Simulation summary

| formula | symmetry | case | functional | total energy per atom referenced to zero strain [meV/atom] | mean in-plane normal stress in the tension-positive convention [GPa] |
|---|---|---|---|---|---|
| BaVNiP2 | No. 119 | biaxial ε_∥ = +1.6%, (110) plane | SevenNet-0 (machine-learned potential) | 4.205 | 2.104 |
| HfMoSi2C4 | P3m1 | -1% biaxial strain in the (0001) plane | HSE03 | 3.343 | -4.385 |
| W2TiMoS8 | No. 156 | biaxial ε_∥ = -0.8%, (0001) plane | rev-vdW-DF2 | 1.941 | -2.169 |
| CdHg3Zn3Te7 | No. 160 | biaxial ε_∥ = +2.4%, (0001) plane | PBEsol | 8.470 | 1.792 |